Calculated properties

DFT-r2SCAN run on Sr8Pd3Ag2 [Cmmm] finished: density of states at the Fermi energy = 0.48 per eV per atom
r2SCAN+rVV10 run on La3GaBr3 [Pm-3m] finished: density of states at the Fermi energy = 0.23 per eV per atom